Calculated properties

Compound, Space group, Theory, Result
CaTi2O2N2, R-3m, rev-vdW-DF2, conventional cell volume (hexagonal axes) 259.6 Å³; number of formula units Z 3
TaWCo6, P4/mmm, r2SCAN+rVV10, conventional cell volume 90.97 Å³; number of formula units Z 1
YLu3Sb2Te2, Cm, r²SCAN, conventional cell volume (Z = 2) 452.1 Å³
ZrTa2MoSiGe, C2, PET-OMAD-S (machine-learned potential), conventional cell volume 197.5 Å³; number of formula units Z 2
MoPtAgAl, F-43m, HSE06, conventional cell volume 251.6 Å³; number of atoms in the cell 16
Zr6Al2P, P-62m, N12, conventional cell volume (9 atoms) 179.4 Å³
Hg2ZnTe3, Imm2, PBE, conventional cell volume (Z = 2) 410.1 Å³
InI, Cmcm, r2SCANh, conventional cell volume 303.9 Å³; number of formula units Z 4